compound & space group & method & remark & result \\
\hline
Hf$_{4}$TaC$_{5}$ & No. 166 & r²SCAN & - & net magnetic moment 0.00 μB per formula unit \\
antiperovskite Na$_{3}$OI & - & r²SCAN+rVV10 & - & total spin moment 0.00 μB/formula unit \\
Ni2As & P4/nmm & r²SCAN & - & magnetic moment 0.00 μB/formula unit \\
Bi$_{2}$SCl & No. 166 & r²SCAN+rVV10 & - & magnetic moment per formula unit 0.00 μB \\
SrIr$_{4}$Ga$_{2}$Ge$_{4}$ & No. 121 & r²SCAN & - & total magnetic moment per formula unit 0.00 μB \\
Sc2Co9Ga & P4/mmm & r²SCAN & another spin order may be lower & total spin moment 11.82 μB per formula unit \\
terbium oxyselenide (Tb$_{2}$O$_{2}$Se) & No. 139 & PBEsol & another spin order may be lower & total magnetic moment 12.0 μB per formula unit \\
Fe$_{3}$CrO$_{6}$ & No. 206 & r²SCAN+U & - & magnetic moment per formula unit 0.00 μB \\
Cs$_{3}$BaCu$_{4}$(SO$_{4}$)$_{8}$ & No. 1 & r²SCAN+U & the magnetic order is undecided & magnetic moment 3.00 μB per formula unit \\
Sr2AlZrS5 & Cmc21 & r²SCAN & - & total magnetic moment 0.40 μB/formula unit \\
NaAg$_{6}$Al$_{6}$ & No. 71 & r²SCAN & - & magnetic moment 0.00 μB per formula unit \\
AcBiO$_{2}$Te & No. 63 & r²SCAN+rVV10 & - & net magnetic moment 0.00 μB per formula unit \\